DFT results

According to r2SCAN, BaZn11 (space group I41/amd, no. 141) has a real part of the dielectric constant at a wavelength of 633 nm of -22 and an imaginary part of the dielectric function at 633 nm of 44.